{"formula": "Mg2ZrSiO6", "sg": "R3", "xc": "TPSS", "volume of the unit cell (hexagonal axes, 30 atoms) [Å³]": 304.2, "volume per atom [Å³]": 10.14}